{"compound": "MoNi₅Ti₆", "space_group": "Immm", "method": "r2SCAN meta-GGA", "hull distance [meV per atom]": 45, "cohesive energy [eV atom⁻¹]": 5.06, "electronic DOS g(EF) [per eV per atom]": 1.11, "Sommerfeld constant without mass enhancement [mJ/(mol K²)]": 31.3, "density [g cm⁻³]": 6.81}